SrCu$_2$GeSe$_4$ in Ama2, #40, interstitial H, at the defect's most favorable μ limit by r²SCAN with HSE06 band edges => formation energy for E$_F$ in the middle of the band gap 1.88 eV
Pb$_2$B$_2$O$_5$ in P1, #1, Pb self-interstitial, at the defect's most favorable μ limit by r²SCAN with HSE06 band edges (remark: further charges may be stable) => formation energy for E$_F$ in the middle of the band gap 1.35 eV